DFT results

CaLuB3O7 (Cmm2, orthorhombic) by DFT (r2SCAN) -> net moment per formula unit 0.00 μB
Cr2SeTe (P-3m1, trigonal) by PW91 (remark: another spin order may be lower) -> magnetic moment 7.98 μB/formula unit
Na2InTiS4 (P2/m, monoclinic) by DFT (r2SCAN) -> net magnetic moment per f.u. 0.00 μ_B
Pt4Mn3Fe (I4/mmm) by r2SCAN-L (remark: not the ground state) -> net magnetic moment 16.13 μB per formula unit
Mg2CoPt9 (P4/mmm, tetragonal) by DFT (r2SCAN) -> magnetic moment per formula unit 0.00 μB
PtAg2 (P-3m1) by DFT (r2SCAN) -> net magnetic moment per f.u. 0.00 μ_B
Li2RuWO6 (P1, triclinic) by r2SCAN+U -> total moment μ_tot 0.00 μB per formula unit
Ag2SnTe2 (R-3m, rhombohedral) by HSEsol -> total moment μ_tot 0.00 μB per formula unit
Ac2Fe2O3Se2 (I4/mmm, tetragonal) by DFT (r2SCAN) -> net magnetic moment per f.u. 0.00 μ_B
Zr3Pt3Sb4 (I-43d, cubic) by DFT (r2SCAN) -> total magnetic moment 0.00 μB per formula unit
RhPd5 (P4/mmm, tetragonal) by r2SCAN+rVV10 -> total spin moment per formula unit 3.38 μB
LaCu2Si2 (I4/mmm, tetragonal) by DFT (r2SCAN) -> net moment 0.00 μB/formula unit
K2NaBi (Fm-3m) by r2SCAN+rVV10 -> magnetic moment 0.00 μB/formula unit
Ba13LaAcSn13O42 (P1) by DFT (PBEsol) -> magnetic moment 0.00 μB/formula unit
CoCu (P-3m1) by DFT (PBEsol) (remark: other calculations of this phase find no net moment) -> net moment per formula unit 1.65 μB
Rb4Ti4Si3O16 (R3m, rhombohedral) by DFT (r2SCAN) -> total spin moment per formula unit 0.00 μB
Zr2SiN4 (P21/m, monoclinic) by DFT (r2SCAN) -> magnetic moment 0.00 μB per formula unit
RbWO3 (Pm-3m, cubic) by DFT (r2SCAN) -> total magnetic moment 0.00 μB/formula unit
ThCr2Si2-type LaCo2P2 (I4/mmm, tetragonal) by DFT (r2SCAN) -> magnetic moment 0.00 μB per formula unit
CaY2ScAl3HfO12 (Ibca) by DFT (r2SCAN) -> net magnetic moment 0.00 μB per formula unit
Bi2InTe4 (R-3m, rhombohedral) by r2SCAN+rVV10 -> total moment μ_tot 0.00 μB per formula unit
ScB12 (Fm-3m, cubic) by DFT (PBE) -> total magnetic moment 0.00 μB/formula unit
NaPtO(SO4) (C2/c, monoclinic) by DFT (r2SCAN) -> total magnetic moment 0.00 μB/formula unit
Co3Si5 (P-3m1, trigonal) by DFT (r2SCAN) -> total magnetic moment 0.00 μB/formula unit
TaWC2 (P63/mmc, hexagonal) by DFT (r2SCAN) -> net moment 0.00 μB/formula unit
Ti3GeO8 (P-4m2, tetragonal) by hybrid DFT (HSE06) -> net magnetic moment per f.u. 0.00 μ_B
La3ScO6 (R-3) by r2SCAN+rVV10 -> total spin moment per formula unit 0.00 μB
MnCoAl12 (Amm2, orthorhombic) by DFT (r2SCAN) -> magnetic moment per formula unit 0.00 μB
HfNbB3 (Cmcm) by DFT (PBEsol) -> net moment 0.00 μB/formula unit
Mn4FeCoGe4 (Pmm2, orthorhombic) by DFT (r2SCAN) -> magnetic moment per formula unit 15.94 μB
Co2Ag2CuIr (C2/m) by hybrid DFT (HSE06) (remark: another spin order may be lower) -> net moment per formula unit 5.13 μB
EuSe2 (I4/mmm, tetragonal) by DFT (r2SCAN) (remark: another spin order may be lower) -> net moment per formula unit 6.37 μB